| Compound | Symmetry | Functional | Spin magnetisation [T] |
|---|---|---|---|
| Ni12Co5Y2 | R-3m | r²SCAN+SOC | 0.75 |
| Fe5O4F8 | Cmmm | r²SCAN+SOC | 0.24 |
| Pt5Co | P4/mmm | r²SCAN+SOC | 0.52 |
| Pd8Mn2S | P4/mmm | r²SCAN+SOC | 0.64 |
| Al2FeVHf2 | Amm2 | r²SCAN+SOC | 0.19 |
| In2FeSc6 | P-62m | r²SCAN+SOC | 0.06 |
| ZrCrSe3 | R-3 | r²SCAN+SOC | 0.41 |
| AlZn2Fe5 | I4/mmm | r²SCAN+SOC | 1.48 |
| Co6GaB2 | Immm | r²SCAN+SOC | 0.99 |
| Rh2MnAs | Immm | r²SCAN+SOC | 0.90 |
| Co3Se8 | R-3 | r²SCAN+SOC | 0.06 |
| Co4Y3Si4 | Immm | r²SCAN+SOC | 0.09 |